Simulation summary

r2SCAN+SOC run on SnAuPd2Ag2 (P1) finished: volume of the unit cell = 102.1 Å³, number of atoms in the cell = 6
r²SCAN run on Ni5Hf (F-43m) finished: volume of the unit cell (Z = 4) = 289.9 Å³